BiScSe (P4/nmm)
functional: r²SCAN+rVV10, from the Fermi surface
average plasma frequency ω_p: 5.03 eV

Sn5As6 (R-3m)
functional: r²SCAN, from the Fermi surface
average plasma frequency ω_p: 4.87 eV